Computed values

* Nd-Ni-Cu compound NdNi₄Cu (space group Cmmm, #65): r²SCAN elastic shear modulus 62 GPa, modulus of elasticity in tension 164 GPa
* IrPS (space group P2₁3, #198): r²SCAN elastic shear modulus 139 GPa, modulus of elasticity in tension 341 GPa, Poisson coefficient 0.22, mass per unit volume 9.31 g cm⁻³, B 204 GPa, universal anisotropy index (5G_V/GR + KV/KR − 6) 0.34; vs experimental value: IrPS (pyrite type): density = 9.4 g/cm³ (298 K, X-ray density)
* Sr-Ca-La-Co compound SrCaLa₂Co (space group P4/mmm, #123): r²SCAN elastic shear modulus 16.8 GPa, modulus of elasticity in tension 42.6 GPa, Poisson coefficient 0.27, mass per unit volume 4.34 g cm⁻³, B 30.2 GPa, universal anisotropy index (5G_V/GR + KV/KR − 6) 0.15
* Y₆BiAs₂P₃ (space group C2/m, #12): r²SCAN elastic shear modulus 54.2 GPa, modulus of elasticity in tension 133 GPa, Poisson coefficient 0.22, mass per unit volume 5.49 g cm⁻³, B 80.4 GPa, universal anisotropy index (5G_V/GR + KV/KR − 6) 0.50
* zirconium molybdenum carbide (Zr₂Mo₂C₃) (space group C2/m, #12): r²SCAN elastic shear modulus 116 GPa, modulus of elasticity in tension 295 GPa
* CaBi2O4 (space group Fdd2): r²SCAN elastic shear modulus 28.2 GPa, modulus of elasticity in tension 76.0 GPa, Poisson coefficient 0.35, mass per unit volume 7.49 g cm⁻³, B 82.0 GPa, universal anisotropy index (5G_V/GR + KV/KR − 6) 1.4
* barium titanium oxide (Ba₂Ti₁₃O₂₂) (space group P2₁, #4): r²SCAN+U elastic shear modulus 81.4 GPa, modulus of elasticity in tension 208 GPa, Poisson coefficient 0.28, mass per unit volume 4.85 g cm⁻³, B 154 GPa, universal anisotropy index (5G_V/GR + KV/KR − 6) 0.06
* Y-Ga-Al compound YGa₂Al (space group P4/mmm, #123): r²SCAN elastic shear modulus 48.0 GPa, modulus of elasticity in tension 119 GPa, Poisson coefficient 0.23, mass per unit volume 5.56 g cm⁻³, B 74.2 GPa, universal anisotropy index (5G_V/GR + KV/KR − 6) 0.04